rhombohedral HfZrNiGa3 intermetallic [R3m] by DFT-r2SCAN -> calculated energy band gap 0.00 eV
Cs4GaAlBi4 [P21/m] by DD-r2SCANH with spin-orbit coupling -> calculated energy band gap 1.46 eV